Computed values

Crystal, Symmetry, System, Method, Remark, Result
Nb2Cr4Si5, Ibam, -, r²SCAN, -, magnetization M 0.00 μB per atom
LiSrAs, "P6̄m2, no. 187", -, a fit to the RPA's screening (on r2SCAN's bands), -, screening parameter 1.16 Å⁻¹
NaYbCl₄, "P2/c, no. 13", -, r2SCAN+rVV10, -, modulus of the Yb atomic spin moment with SO coupling 0.80 μB
In2Al3As4Bi, I-4m2, -, r²SCAN, -, hole conductivity effective mass (directional harmonic mean) 0.130 mₑ
Ba₃Bi₂, "P3̄m1, no. 164", for T = 600 K, r2SCAN+rVV10, -, frequency at 50% cumulative lattice thermal conductivity 25 1/cm; frequency at 90% cumulative lattice thermal conductivity 63 1/cm
RbLi₂F₃, "I4/mmm, no. 139", -, HSE06, -, computed E_g 9.48 eV
V4Fe7RhSi4, P-43m, on the lattice of Mn4Fe7RhSi4, PBEsol+DMFT, -, maximum dynamically screened moment of a d shell in the paramagnetic state 0.616 μB; largest instantaneous d-shell magnetic moment 1.774 μB; mass enhancement factor 1.777
Fe₅Ge, "P3̄m1, no. 164", "(101̄0) face, outermost layer 2 Fe, subsurface FeGe", r²SCAN, -, specific surface energy 2.33 J/m²
CdBeZn2S4, I-42m, -, HLE16, -, computed minimum direct band gap 3.731 eV
Ag2MgSnS4, P-42m, -, r²SCAN, -, average phonon frequency of the Ag atoms 66 1/cm; average phonon frequency of the Mg atoms 249 1/cm; average phonon frequency of the Sn atoms 141 1/cm; average phonon frequency of the S atoms 242 1/cm
Fe14CoNi, I4/mmm, -, rMS-RPBEl, -, N(E) within ~0.4 eV of E_F 0.728 states/eV per atom; electron spin polarization in an energy window around E_F 5.18 %; largest local spin magnetic moment μ_spin 2.567 μB
ordered PbS₀.₂₅Se₀.₂₅Te₀.₅, "C2/m, no. 12", -, SevenNet-0 (machine-learned potential), -, formation energy -0.49 eV per atom
YSc₂IO₈, "Cmmm, no. 65", -, r²SCAN, -, computed smallest valence-to-conduction band separation at the same k-point 2.33 eV; computed E_gap with SO coupling 2.22 eV
Ta₂W₂Co₂PbSn, "Pmm2, no. 25", -, r²SCAN, the magnetic order is undecided, "maximum local magnetic moment 0.68 μB; magnetisation μ_0M 0.00 T; abs((N_↑ − N_↓)/(N_↑ + N_↓)) at E_F 0.00 %; lowest energy among non-FM spin configurations, referenced to FM -1 meV per magnetic atom"
C₉H₆CrO₃ (benzene chromium tricarbonyl), "P2₁/m, no. 11", "H-site vacancy, Wyckoff 4f, x = 0.47, y = 0.14, z = 0.86, chemical potentials from the competing phases the host would decompose into", r2SCAN+rVV10 with HSE06 band edges, further charges may be stable, formation energy in the 0 charge state with the Fermi level at the valence band maximum 2.36 eV; formation energy in the -1 charge state with the Fermi level at the valence band maximum 5.04 eV
Ta₄CoSi, "I422, no. 97", +0.8% [110] uniaxial strain, SG4, -, computed E_g 0.00 eV
La₂Pt₃Al₄Sn, "P4̄m2, no. 115", -, r²SCAN, -, DOS at E_F with SOC 0.58 per eV per atom
Sc₂HfIr₉, "P4/mmm, no. 123", -, r²SCAN, -, DOS at E_F 1.04 per eV per atom
Nb2WFe, P4/mmm, -, r²SCAN, -, V_zz(Fe) -1.48 ×10²¹ V/m²; asymmetry parameter of the electric field gradient at Fe 0.00
Sr3O(OH)4, P-3m1, -, r2SCAN+rVV10, -, energy above hull (E_hull) 40 meV atom⁻¹; atomisation energy per atom 4.60 eV per atom; ρ 3.56 g/cc
Ti₅Ge₃, "P6₃/mcm, no. 193", -, r2SCAN0, -, magnetization M 0.14 μB per atom
CrW3(PO4)6, P1, -, r2SCAN+U, -, B_0 61 GPa
LaAuAs, P3m1, -, r²SCAN, -, DOS at E_F 0.51 per eV per atom
LaNiAl₃, "Pnma, no. 62", -, r²SCAN, -, "ħω_p (intraband, unscreened) 3.18 eV; lowest of the three principal unscreened plasma energies 2.23 eV; energy of the lowest-lying plasmon 14.13 eV; solar absorptance at zero transmittance 43 %; visible light transmittance of a 10 nm film 20 %; spectral width of the hyperbolic regime 0.00 eV"